First-principles data

Calculations on Ag2GeSiSe4 (Pmn21) with r²SCAN+rVV10 yield an electric field gradient Vzz at Ag of 4.08 ×10²¹ V/m², an EFG asymmetry parameter η at the Ag site of 0.87, an electric field gradient Vzz at Ge of -7.15 ×10²¹ V/m², an EFG asymmetry parameter η at the Ge site of 0.37, an unsigned quadrupole coupling constant (QCC) of Ge of 33.9 MHz and a highest-frequency Ge NQR line of 5.58 MHz. Calculations on Ni3CoSe2S2 (Cmm2) with r2SCAN meta-GGA yield an electric field gradient Vzz at Co of -0.14 ×10²¹ V/m², an EFG asymmetry parameter η at the Co site of 0.80, an unsigned quadrupole coupling constant (QCC) of Co of 1.43 MHz, a highest-frequency Co NQR line of 0.285 MHz, an electric field gradient Vzz at Se of 4.76 ×10²¹ V/m² and an EFG asymmetry parameter η at the Se site of 0.02. Calculations on NbVAs (Pnma) with r2SCAN meta-GGA yield an electric field gradient Vzz at Nb of -2.93 ×10²¹ V/m², an EFG asymmetry parameter η at the Nb site of 0.66, an unsigned quadrupole coupling constant (QCC) of Nb of 22.7 MHz, a highest-frequency Nb NQR line of 3.65 MHz, an electric field gradient Vzz at V of -2.50 ×10²¹ V/m² and an EFG asymmetry parameter η at the V site of 0.67. Calculations on Ra2PtThO6 (Fm-3m) with r2SCAN meta-GGA yield an electric field gradient Vzz at Ra of 0.00 ×10²¹ V/m², an electric field gradient Vzz at Pt of 0.00 ×10²¹ V/m², an electric field gradient Vzz at Th of 0.00 ×10²¹ V/m², an electric field gradient Vzz at O of 9.73 ×10²¹ V/m², an EFG asymmetry parameter η at the O site of 0.00 and an unsigned quadrupole coupling constant (QCC) of O of 6.02 MHz. Calculations on FePdP6 (C2/m) with r2SCAN meta-GGA yield an electric field gradient Vzz at Fe of -2.68 ×10²¹ V/m² and an EFG asymmetry parameter η at the Fe site of 0.53. With r2SCAN meta-GGA, we obtain for ZrV2Pd9 (R-3m) an electric field gradient Vzz at Zr of -2.79 ×10²¹ V/m², an EFG asymmetry parameter η at the Zr site of 0.00, an unsigned quadrupole coupling constant (QCC) of Zr of 11.9 MHz, a highest-frequency Zr NQR line of 3.57 MHz, an electric field gradient Vzz at V of 0.13 ×10²¹ V/m² and an EFG asymmetry parameter η at the V site of 0.00. With r2SCAN meta-GGA, we obtain for Sc3Mg3Ag2 (Pmmm) an electric field gradient Vzz at Ag of 4.59 ×10²¹ V/m² and an EFG asymmetry parameter η at the Ag site of 0.74. Calculations on Ta2VW3 (P4/mmm) with r2SCAN meta-GGA yield an electric field gradient Vzz at V of -0.51 ×10²¹ V/m², an EFG asymmetry parameter η at the V site of 0.00, an unsigned quadrupole coupling constant (QCC) of V of 0.636 MHz and a highest-frequency V NQR line of 0.136 MHz.